- Ti4IrZn [P4/mmm]: DFT (r2SCAN) ΔEf -0.48 eV per atom
- SrVP [P4/nmm]: r2SCAN+rVV10 bulk modulus 40 GPa
- ZnTe [P6_3mc]: AK13 computed direct gap Eg,dir 2.277 eV; vs lab value: ZnTe (cubic, F-43m): band gap = 2.26 eV (300 K)
- Ba2MnB6O12 [R-3]: r2SCAN+U distance between the nearest boron and oxygen atoms 1.32 Å, distance between the nearest manganese and oxygen atoms 2.22 Å, distance between the nearest barium and oxygen atoms 2.76 Å
- RbAsP2O7 [P-1]: DFT (r2SCAN) shear modulus G 15 GPa, Young modulus 36 GPa
- (10-10)-oriented Zn2FeScO5 surface [P6_3/mmc]: r2SCAN+U VBM depth below vacuum 5.47 eV
- MgGaAlO4 [P4_122]: hybrid DFT (HSE06) computed electronic band gap 5.60 eV
- MgZn2In [P4/mmm]: DFT (r2SCAN) Zn 3d projected DOS at the Fermi level (states/eV per Zn atom) 0.008, In 5s projected DOS at the Fermi level (states/eV per In atom) 0.065, In 5p projected DOS at the Fermi level (states/eV per In atom) 0.45